Calculated properties

[r2SCAN meta-GGA] MoTa4Ti (#12): titanium 3d occupation number per atom = 2.8, Ti 3d-band center vs. E_F (occupied states) = -1.23 eV, tantalum 5d occupation number per atom = 4.0, Ta 5d-band center vs. E_F (occupied states) = -1.85 eV, molybdenum 4d occupation number per atom = 5.4, Mo 4d-band center vs. E_F (occupied states) = -2.04 eV
[r2SCAN meta-GGA] Zr3Ge4 (Cmcm), +2% biaxial strain in the (100) plane: average volume per atom = 19.2 A^3/atom
[r2SCAN meta-GGA] Cl6IrNaRb2 (#225): heat of formation = -1.63 eV/atom
[r2SCAN and r2SCAN+rVV10] Ba2HfS4 (#139): highest longitudinal-optic (LO) polar mode frequency = 427 1/cm